Computed values

At the r²SCAN level, Ag2MnS4Sb (space group Pmn21) shows a distance between the nearest manganese and sulfur atoms of 2.33 Å, a distance between the nearest antimony and sulfur atoms of 2.45 Å and a distance between the nearest silver and sulfur atoms of 2.54 Å.

According to r²SCAN, InLa2Ni2 (space group Pbam) has a 5d orbital population per La atom (occupied states) of 2.3, a La 5d-band center vs. EF (occupied states) of -2.12 eV, a 4f orbital population per La atom (occupied states) of 0.2, a La 4f-band center vs. EF (occupied states) of -1.42 eV, a 3d orbital population per Ni atom (occupied states) of 8.9 and a Ni 3d-band center vs. EF (occupied states) of -1.72 eV.

According to PBEsol, PbSnZn2Te4 (space group I-4) has a lowest ω_opt(Γ) (< 0 if imaginary) of 27.41 cm-1.

According to r²SCAN, VCo3In2 (space group P4/mmm) has a free-carrier plasma energy without interband screening of 2.65 eV, a minimum Drude plasma frequency over polarization directions of 1.59 eV, an energy of the lowest plasmon mode of 14.11 eV, a total solar absorptance of an opaque surface of 44 %, a fraction of daylight transmitted by a 10-nm-thick film of 18 % and a hyperbolic window width of 0.00 eV.

At the r²SCAN level, Sc4AsS3 (space group I4/mmm) shows a calculated density of 3.95 g/cm³, a decomposition energy ΔEd (compound minus competing phases) of 9 meV/atom, an atomisation energy per atom of 5.47 eV atom⁻¹ and a DOS at the Fermi level of 0.45 per eV per atom.

According to r²SCAN+U, F6NaPuTl (space group P-31c) has an E_hull of 86 meV/atom and a calculated density of 5.43 g/cm³.

At the HSE06 level, ZrRhBi (space group F-43m) shows a calculated band gap of 1.34 eV.

According to r²SCAN, As2LiO6Ta (space group C2) has an energy separation between the two highest valence bands of 0.37 eV.

At the r²SCAN level, cubic Laves phase GdMg2 shows an average Bader volume of Gd of 28.5 Å^3 and an average Bader volume of Mg of 25.5 Å^3.

At the r²SCAN level, HfMnNaS4 (space group Cm) shows a net spin moment of 0.57 μB per atom.

At the r²SCAN with HSE06 band edges level, Fe replacing Te in gamma-O2Te shows a PL band width W(300 K) for hole capture by the -2 state of 0.65 eV.

At the r²SCAN level, the (110) surface of ScMgGa2 (space group P4/mmm) (ending in half a plane of Ga over ScMg) shows a surface energy per unit area of 1.30 J/m².

According to r²SCAN+rVV10, BaNi2Si (space group R-3m) has an electronic density of states near the Fermi level (within about 0.2 eV) of 0.680 states/eV per atom and a mean carrier speed at the Fermi energy of 4.319 10⁵ m/s.

At the r²SCAN+rVV10 level, melt-quenched amorphous Ge0.15Sb0.34Se0.51 (remark: a learned potential made the glass; this method failed its lab check; its conductivities tend to be low) shows a thermal conductivity at 300 K from Allen-Feldman theory of 0.156 W m⁻¹ K⁻¹ and a coefficient of thermal diffusivity at 300 K of 0.118 mm²/s.

According to PBEsol+DMFT, CaCoSi (space group P4/nmm) has a largest lasting magnetic moment of any d shell in the paramagnetic regime of 0.070 Bohr magnetons, a max. d-shell μ_inst of 1.351 Bohr magnetons and a mass enhancement m*/m of 1.129.

At the r²SCAN level, Al2MnNi2Pt2Ti (space group P-4m2) shows a saturation magnetization of 0.56 T and a spin polarization P at the Fermi energy of 8 %.

At the r²SCAN level, Mg2Cu3Ge (space group R-3m) shows an Im ε_inter at ħω = 3 eV of 11 and an Im ε_inter at ħω = 5 eV of 5.4.

According to r²SCAN+rVV10, half-Heusler LiMgSb(111) (remark: may be polar) has a surface energy per unit area of 0.65 J/m².

At the r²SCAN+SOC level, electrons in Ca6TeSe5 (space group C2/m) shows a Seebeck coefficient at 300 K and a carrier concentration of 1e+18 cm⁻³ of -495 μV/K, a Seebeck coefficient at 300 K and a carrier concentration of 1e+19 cm⁻³ of -299 μV/K, a Seebeck coefficient at 300 K and a carrier concentration of 1e+20 cm⁻³ of -124 μV/K and a Seebeck coefficient at 300 K and a carrier concentration of 1e+21 cm⁻³ of -29 μV/K.

At the r²SCAN and r²SCAN+rVV10 level, AgCN (space group R3m) shows a no of 1.767 and a refractive index nc (E ∥ c) of 2.138. Measurements on AgCN (R3m) find a refractive index of 1.685 (trigonal, at 589 nm, in the basal plane) and a refractive index of 1.94 (trigonal, at 589 nm, along c).

At the TASK level, CdCu2MgO4 (space group R3m) shows an electronic density of states near the Fermi level (within about 0.2 eV) of 0.343 states/eV per atom, a spin polarisation near the Fermi level of -91.15 % and a maximum spin magnetic moment on a single atom of 0.630 Bohr magnetons.

At the r²SCAN+rVV10 level, HgS4Sb2 (space group C2/m) shows a distance between the nearest mercury and sulfur atoms of 2.35 Å and a distance between the nearest antimony and sulfur atoms of 2.47 Å.

According to HSE06+SOC, Ge4Ni4Zr3 (space group Immm) has a ratio of a-axis electrical conductivity to relaxation time at 300 K without doping of 160 ×10¹⁸ per Ω m s, a ratio of a-axis electrical conductivity to relaxation time at 600 K without doping of 170 ×10¹⁸ per Ω m s, a ratio of a-axis electrical conductivity to relaxation time at 900 K without doping of 180 ×10¹⁸ per Ω m s, a b-axis electrical conductivity per relaxation time σ/τ of the undoped material at 300 K of 97 ×10¹⁸ per Ω m s, a b-axis electrical conductivity per relaxation time σ/τ of the undoped material at 600 K of 110 ×10¹⁸ per Ω m s and a b-axis electrical conductivity per relaxation time σ/τ of the undoped material at 900 K of 130 ×10¹⁸ per Ω m s.

According to r²SCAN, V3W3B4 (space group Amm2) has a K0 of 318 GPa.